{"compound": "BaCaAg2Zn2", "space_group": "P-3m1, No. 164", "method": "MS-B86bl", "cell volume V [Å³]": 157.4, "number of formula units Z": 1, "volume per atom [Å³]": 26.23}
{"compound": "NdInVN3", "space_group": "P4/mmm, No. 123", "method": "r²SCAN", "volume of the conventional unit cell (Z = 4) [Å³]": 341.5}
{"compound": "Pb15Zr16PoO48", "space_group": "Cm", "method": "r²SCAN", "unit cell volume (160 atoms) [Å³]": 2310}
{"compound": "Sr4MgIn2", "space_group": "R-3m", "method": "r²SCAN", "cell volume (hexagonal axes, Z = 3) [Å³]": 802.6}
{"compound": "ordered Zn0.25Cd0.75S", "space_group": "P63mc, No. 186", "method": "GGA-PBEsol", "volume of the conventional unit cell [Å³]": 371.4, "number of atoms in the cell": 16}
{"compound": "VAu3", "space_group": "I4/mmm, No. 139", "method": "BLYP", "remark": "not the ground state", "conventional cell volume [Å³]": 148.9, "number of formula units Z": 2}
{"compound": "AlGaAs2", "space_group": "F-43m, No. 216", "method": "GFN1-xTB (tight binding)", "conventional cell volume [Å³]": 1460, "number of formula units Z": 16, "volume per atom [Å³]": 22.81}
{"compound": "ordered Mg0.4Cd0.2Hg0.2Zn0.2S", "space_group": "Cm, No. 8", "method": "GGA-PBEsol", "conventional cell volume (20 atoms) [Å³]": 454.8, "volume per atom [Å³]": 22.74}
{"compound": "tantalum monohydride", "space_group": "P6222, No. 180", "method": "r²SCAN", "volume of the unit cell [Å³]": 61.92, "number of formula units Z": 3, "volume per atom [Å³]": 10.32}
{"compound": "FrPtF6", "space_group": "R-3m", "method": "PET-MAD-S 1.6 (machine-learned potential)", "remark": "doubtful: it relaxed to a cell whose proportions differ from the given one's by over 8%", "cell volume V (hexagonal axes, 24 atoms) [Å³]": 443.2}
{"compound": "L10 PtHg", "method": "r²SCANh", "unit cell volume [Å³]": 34.96, "number of atoms in the cell": 2}
{"compound": "vacancy-ordered double perovskite cesium tin(IV) iodide", "method": "GGA-PBE", "volume of the unit cell (Z = 4) [Å³]": 1749}
{"compound": "LaNi2Sn2", "space_group": "I4/mmm, No. 139", "method": "r²SCAN", "conventional cell volume [Å³]": 609.3, "number of formula units Z": 6, "volume per atom [Å³]": 20.31}
{"compound": "ZrCoHg", "space_group": "P-62m, No. 189", "method": "HSE", "remark": "doubtful", "unit cell volume [Å³]": 163.2, "number of atoms in the cell": 9}
{"compound": "ordered CdS0.5Se0.25Te0.25", "space_group": "I-4, No. 82", "method": "optB88-vdW", "volume of the conventional unit cell (16 atoms) [Å³]": 464.6, "volume per atom [Å³]": 29.04}
{"compound": "K3ScCl6", "space_group": "R-3, No. 148", "method": "LDA", "unit cell volume (hexagonal axes, Z = 3) [Å³]": 829.3}
{"compound": "VW2", "space_group": "C2/m, No. 12", "method": "SevenNet-0 (machine-learned potential)", "cell volume V [Å³]": 183.3, "number of atoms in the cell": 12}
{"compound": "Ti5ZnGa2", "space_group": "I4/mmm, No. 139", "method": "GGA-PBEsol", "unit cell volume (Z = 2) [Å³]": 245.9}
{"compound": "LiNi2Si", "space_group": "Fm-3m", "method": "r²SCAN", "volume of the unit cell (Z = 4) [Å³]": 165.1, "volume per atom [Å³]": 10.32}
{"compound": "FeNi2", "space_group": "P-6m2, No. 187", "method": "GGA-PBE", "unit cell volume [Å³]": 66.92, "number of atoms in the cell": 6, "volume per atom [Å³]": 11.15}
{"compound": "Zr3TiV4Ge4", "space_group": "I4mm, No. 107", "method": "SOGGA", "unit cell volume [Å³]": 382.3, "number of formula units Z": 2}
{"compound": "V5O12", "space_group": "C2, No. 5", "method": "r²SCAN+U", "volume of the unit cell (34 atoms) [Å³]": 473.6}
{"compound": "CSi5", "space_group": "P3m1, No. 156", "method": "PET-OMat-S (machine-learned potential)", "cell volume (Z = 2) [Å³]": 201.8}
{"compound": "Rb3ZnCl5", "space_group": "I4/mcm, No. 140", "method": "r²SCAN+rVV10", "unit cell volume (Z = 4) [Å³]": 1053, "volume per atom [Å³]": 29.25}